Within HSE06, the (010) surface of Cu3BiS3 [P212121, #19] (CuS-terminated, with Cu beneath, from the bulk band edges) is found to have a valence band maximum below the vacuum level of 5.9 eV. Experimentally, Cu3BiS3 (P212121) has a surface ionisation energy of 5.18 eV (cleaned surface, slight bismuth oxide remnant, XPS).
The (001) surface of NiCu2Cl6 [C2/m, #12] was studied in r2SCAN+U, where its valence band maximum below the vacuum level equals 7.2 eV.
Within r2SCAN+rVV10, the (001) surface of niobium tetrachloride [C2/m, #12] (terminated by 2 Cl, with Cl beneath, from the bulk band edges) is found to have a valence band maximum below the vacuum level of 6.8 eV.
The (10-1) surface of ZrHf3O8 [P1, #1] (terminated by 2 O, with O and Hf beneath, from the bulk band edges) was studied in HSE06, where its valence band maximum below the vacuum level equals 7.0 eV.
Within HSE06, the (11-2) surface of MnFeF5 [C2/c] (ending in 2 F over F, from the bulk band edges) is found to have a valence band maximum below the vacuum level of 7.8 eV.
Within HSE06, the (100) surface of aluminum sulfide [C2/m, #12] (7.4 Å film) is found to have a valence band maximum below the vacuum level of 6.9 eV.
The (010) surface of C15H16AgN3O3S [P-1, #2] (terminated by H (out of 3 H), with H, a half-occupied layer of C, C, 2 H, H, C, 2 H (out of 3 H) and C beneath, from the bulk band edges) was studied in r2SCAN+rVV10, where its valence band maximum below the vacuum level equals 4.4 eV.
Within HSE06, the (101) surface of Sr4As2O [I4/mmm, #139] (Sr-terminated, with As beneath, from the bulk band edges) is found to have a valence band maximum below the vacuum level of 2.8 eV.